cubic Na2YAuCl6 (Fm-3m) / PET-MAD-S 1.6 (machine-learned potential) / cell volume V (Z = 4) 1191 Å³ / volume per atom 29.78 Å³
orthorhombic silver copper selenide (Cmcm) / r2SCAN meta-GGA / cell volume V (12 atoms) 240.5 Å³